DFT results

Compound & Symmetry & Functional & Result \\
\hline
B2 MgLu & - & DFT (PBEsol) & unit-cell volume 49.80 Å³; number of formula units Z 1 \\
AlBPSb & Pm, No. 6 & SCAN & unit-cell volume (Z = 2) 153.8 Å³ \\
Cr2AlC MAX phase & P6_3/mmc, No. 194 & DFT (r2SCAN) & unit-cell volume 90.16 Å³; number of atoms in the cell 8 \\
cubic AlN & F-43m, No. 216 & DFT (PBE) & unit-cell volume (8 atoms) 85.56 Å³; volume per atom 10.69 Å³ \\
RuCo4InGa2 & I4/mmm, No. 139 & DFT (PBEsol) & unit-cell volume 394.6 Å³; number of formula units Z 4; volume per atom 12.33 Å³ \\
Y4Mg3Rh2 & P2/m, No. 10 & DFT (r2SCAN) & unit-cell volume 223.9 Å³; number of formula units Z 1 \\
KAlZr2O6 & Amm2 & MACE-MPA-0 (machine-learned potential) & unit-cell volume (Z = 2) 379.7 Å³ \\
ordered Hg0.5Zn0.5F2 & I4_1/amd, No. 141 & PET-OMat-S+D3(BJ) (machine-learned potential) & unit-cell volume (24 atoms) 305.1 Å³ \\